HSE06 predicts that ScAsS4 in P-1, triclinic has a unit cell volume of 318.4 Å³, a number of formula units Z of 2 and a volume per atom of 26.53 Å³.

PW91 gives Mg2PbP2 in P-4m2, tetragonal a unit-cell volume (Z = 1) of 111.3 Å³ and a volume per atom of 22.27 Å³.

LDA predicts that LiMg in P4/mmm, tetragonal has a cell volume of 37.95 Å³, a number of formula units Z of 1 and a volume per atom of 18.98 Å³.

r²SCAN predicts that ZnPtF6 in R-3, rhombohedral has a cell volume V (hexagonal axes) of 295.0 Å³ and a number of formula units Z of 3.

PBEsol predicts that RuCo2Si6 in P-3m1 has a unit-cell volume of 119.0 Å³, a number of formula units Z of 1 and a volume per atom of 13.23 Å³.

PBEsol predicts that Al2Ga4P3As3 in P1, triclinic has a unit-cell volume (Z = 1) of 257.3 Å³.

PBEsol predicts that Hf2Zr3Rh3 in Immm, orthorhombic has a volume of the unit cell of 290.0 Å³ and a number of formula units Z of 2.

r²SCAN gives GdNi3 in R-3m, rhombohedral a volume of the unit cell (hexagonal axes) of 513.7 Å³ and a number of atoms in the cell of 36.